Formula & Space group & System & Functional & Remark & Result \\
\hline
Sr₆Ga₅ & Immm, #71 & - & r2SCAN & - & formation enthalpy -0.36 eV atom⁻¹ \\
CaGd₂Ir₂ & Pmmn, #59 & - & a learned potential, on a structure that the potential relaxed and DFT didn't & - & mean atomic volume of the structure optimised with a machine-learned potential and not with DFT 25.47 Å^3/atom; energy of formation ΔEf from a machine-learned interatomic potential at the geometry optimized with that potential rather than DFT -0.525 eV atom⁻¹; energy relative to competing phases from a machine-learning potential, on a geometry optimized with the potential but not with DFT 89 meV atom⁻¹ \\
MnSn2SbTe5 & Cmc21 & - & r2SCAN+rVV10 & - & convex hull distance ΔE_hull 77 meV atom⁻¹; cohesive energy of the solid 3.07 eV atom⁻¹; ρ 6.25 g/cm^3; formation energy per atom including spin-orbit coupling -0.209 eV atom⁻¹ \\
AlGeSe & R3̄m, #166 & at 600 kelvin & r2SCAN+rVV10 & - & lattice contribution to the thermal conductivity parallel to a 15 W m-1 K-1; κ_lat (b axis) 15 W m-1 K-1; LTC along the c-axis 1.2 W m-1 K-1 \\
NiGe (001)/cubic CdS (110) & - & - & r2SCAN+rVV10 with HSE06 band edges & this method failed a lab check: a barrier's change between two metals on one substrate & n-type barrier height 0.37 eV; p-type barrier height 1.74 eV \\
Rh₂SnBi & P6̄m2, #187 & - & r2SCAN & - & average Bader charge of Rh -0.58 e; average Bader charge of Sn 0.67 e; average Bader charge of Bi 0.50 e \\
Sc4NiRh2 & R-3m & - & r2SCAN & - & wavelength of the reflectance dip 460 nm; R_min at the reflectivity dip 34 % \\
GdScCu₄ & Pmma, #51 & - & r2SCAN & - & net magnetization 1.23 Bohr magnetons per atom \\
YCo₉Si₂ & I4₁/amd, #141 & neutral missing yttrium atom, Y-rich limit & r2SCAN & - & E_f 5.03 eV \\
ZnBe2S3 & Fdd2 & S vacancy, site 16b at 0.02 0.42 0.62 & DD-RSH-CAM & - & trap level Et − Ev (0/2+) 2.05 eV; trap depth Ec − Et (0/2+) 2.63 eV; trap level Et − Ev (−/0) 4.31 eV; trap depth Ec − Et (−/0) 0.38 eV; trap level Et − Ev (2−/−) 4.49 eV; trap depth Ec − Et (2−/−) 0.20 eV \\
CaGa4O7 & Pmn21 & - & r2SCAN & - & highest longitudinal-optic (LO) polar mode frequency 803 1/cm \\
MgPuO₄ & P2₁/c, #14 & - & r2SCAN & - & convex hull distance ΔE_hull 20 meV atom⁻¹; cohesive energy of the solid 5.48 eV atom⁻¹; ρ 7.19 g/cm^3; formation energy per atom including spin-orbit coupling -2.849 eV atom⁻¹ \\